DFT results

[DFT (r2SCAN)] Ca2IrCuN2 in Pmmm: lattice constant a = 3.693 Å, lattice constant b = 3.706 Å, lattice constant c = 6.982 Å, density = 6.324 g/cm³, mean distance to the nearest neighbour = 2.070 Å
[DFT (PBEsol)] orthorhombic Al3BP4 in Amm2, no. 38: lowest optical phonon at the zone centre (negative if imaginary) = 92.98 cm⁻¹
[DFT (r2SCAN)] Ge-I, bismuth-bismuth pair (Bi_Ge–Bi_Ge): lowest energy found relative to the nearest pair (charge +2, 4.01 Å apart) = -0.09 eV, lowest energy found relative to the nearest pair (charge +2, 4.71 Å apart) = -0.15 eV, lowest energy found relative to the nearest pair (charge +2, 5.68 Å apart) = -0.17 eV
[r²SCAN+rVV10] triclinic YPSe2S2 in P-1, no. 2: gap slope with pressure = -123 meV/GPa, calculated gap slope with log volume = 2.23 eV, calculated least direct gap slope with log volume = 2.37 eV, hydrostatic bulk modulus = 18.1 GPa
[DFT (PBEsol)] hexagonal SnRh2Mg4Ge in P-6m2, no. 187: lowest optical phonon at the zone centre (negative if imaginary) = 78.44 cm⁻¹
[DFT (r2SCAN)] Ruddlesden–Popper TiPrNaO4: mean longitudinal polar phonon = 65 meV
[r²SCAN with HSE06 band edges] YAG (Y3Al5O12) in Ia-3d, Cu on Y's site, in the growth that favours it most: formation energy with Fermi level in mid gap = 1.45 eV
[r²SCAN+U] triclinic Mn2CoSr4O9 in P1, no. 1: energy of formation = -2.57 eV/atom
[vdW-DF-C09] rhombohedral Cu2NiLa in R3m, no. 160, neutral copper vacancy (6-fold site), 32-atom host supercell, chemical potentials taken from the elemental phases (remark: doubtful: it includes the strain energy of another functional's geometry): defect formation energy = 1.80 eV
[r²SCAN+rVV10] C13H22SSi2 in P-1: volume = 10.2 Å³/atom
[DFT (r2SCAN)] cubic Al7Ga6Sc4 in Im-3m, no. 229: bulk modulus = 88 GPa
[r²SCAN+rVV10] monoclinic Sc2HBr3 in C2/m, no. 12: magnetisation = 0.083 T, spin polarisation at Fermi level = 99 %
[DFT (r2SCAN)] Ca2Ir2In in Immm, (011) surface, ending in In over CaIr: work function = 3.86 eV
[DFT (r2SCAN)] cubic InPt4Tb in F-43m, no. 216: shear modulus = 59.6 GPa, Young's modulus = 161 GPa, Poisson ratio = 0.35, density = 16 g/cm³, hydrostatic bulk modulus = 179 GPa, universal anisotropy index = 0.50
[r²SCAN + SOC] orthorhombic PtNiCo in Imm2, no. 44: spin magnetisation = 0.96 T
[TASK] rhombohedral Al7Sb5As2 in R3m, no. 160, biaxially strained by +2% in the (0001) plane: mean electron mass = 0.25 m_e
[r²SCAN+U shifted to the HSE06 gap] Cs2KVOF5 in I4mm: refractive index at 589 nm (across c) = 1.54, refractive index at 589 nm (along c) = 1.67
[DFT (PBEsol)] monoclinic Au2ThK2Te4 in C2/m, no. 12: lattice constant b = 4.543 Å, lattice constant c = 8.145 Å, density = 6.761 g/cm³, mean distance to the nearest neighbour = 2.935 Å, β of the conventional cell = 115.3 °
[PET-OMat-S (machine-learned potential)] orthorhombic Co2CrB4 in Immm, no. 71: energy of formation = -0.39 eV/atom
[DFT (r2SCAN)] Ga2(HPO3)3 in P63/m, at 600 K: frequency below which heat is carried in 100 nm grains (50%) = 56 cm-1, frequency below which heat is carried in 100 nm grains (90%) = 256 cm-1
[PET-OMat-S+D3(BJ) (machine-learned potential)] trigonal PtSn2Zr2S10 in P-3m1, no. 164: lowest optical phonon at the zone centre (negative if imaginary) = 17.27 cm⁻¹
[DFT-LDA] orthorhombic TaSi2 in Cmcm, no. 63, at the lattice parameters of ZrSi2: density of states within about 0.2 eV of the Fermi level = 0.454 states/eV per atom
[DFT (r2SCAN)] Pr2Nd3PuN6 in C2/m: net moment without 4f moments = 4.38 μB per formula unit, magnetisation without 4f moments = 0.25 T, spin polarisation at Fermi level percent without 4f moments = 60
[DFT (r2SCAN)] cubic NbTi7N8 in Fm-3m, no. 225, Si at infinite dilution (remark: it replaces Nb; with a chemical potential of -1.65 eV for the replaced atom): heat of solution from its element = 0.42 eV